Calculated properties

With PBEsol+DMFT, we obtain for Hf2VC (P63/mmc) an electronic heat capacity coefficient γ of 29.920 mJ/(mol K²).

Calculations on intermetallic LiNi₅ (P-62m, no. 189) with PBEsol+DMFT yield an electronic heat capacity coefficient γ of 99.24 mJ/(mol K²).

With PBEsol+DMFT, we obtain for intermetallic Ni₂In₃ (P-3m1, no. 164) an electronic heat capacity coefficient γ of 4.925 mJ/(mol K²).

With PBEsol+DMFT, we obtain for AlTi₄GeC₂ (P-6m2, no. 187) an electronic heat capacity coefficient γ of 7.584 mJ/(mol K²).

Calculations on Cu₃AsS₄ (Pmc2₁, no. 26) with PBEsol+DMFT yield an electronic heat capacity coefficient γ of 16.704 mJ/(mol K²).

With PBEsol+DMFT, we obtain for intermetallic CoIn₈ (P-62m, no. 189) an electronic heat capacity coefficient γ of 10.593 mJ/(mol K²).

Calculations on ordered V₃Te₀.₅Se₀.₅ (P-3, no. 147) with PBEsol+DMFT yield an electronic heat capacity coefficient γ of 8.552 mJ/(mol K²).

With PBEsol+DMFT, we obtain for TiPd7 (P-6m2) an electronic heat capacity coefficient γ of 9.992 mJ/(mol K²).

With PBEsol+DMFT, we obtain for intermetallic NiIn₂ (Fm-3m, no. 225) an electronic heat capacity coefficient γ of 3.486 mJ/(mol K²).

With PBEsol+DMFT, we obtain for a (010) slab of Mo₂Si₃C₅ (Imm2, no. 44) (7.6 Å thick layer) an electronic heat capacity coefficient γ of 8.21 mJ/(mol K²).

Calculations on Cr₃N (chromium nitride) (P6₃22, no. 182) ((0001) in-plane biaxial strain of -3%) with PBEsol+DMFT yield an electronic heat capacity coefficient γ of 10.992 mJ/(mol K²).

With PBEsol+DMFT, we obtain for intermetallic Au₂TiAl (Fm-3m, no. 225) (constrained to the Zr₂TiAl lattice) an electronic heat capacity coefficient γ of 6.500 mJ/(mol K²).